DFT results

Crystal  Symmetry  Theory  Result
La4Hf3O12  R-3  GGA-PBE  conventional cell volume (hexagonal axes, Z = 3) 789.5 Å³; volume per atom 13.85 Å³
Pr$_{2}$NiTiO$_{6}$  Fm-3m, #225  MACE-MPA-0 (machine-learned potential)  conventional cell volume 482.3 Å³; number of formula units Z 4; volume per atom 12.06 Å³